DFT results

InRuLa4 (space group F-43m) by r²SCAN -> reflectance at 450 nm 58 %, reflectance at 550 nm 59 %, reflectance at 633 nm 60 %, reflectance at 650 nm 59 %